Simulation summary

* SrCa4(PO4)3F [P63]: r2SCAN meta-GGA total spin moment per formula unit 0.00 μB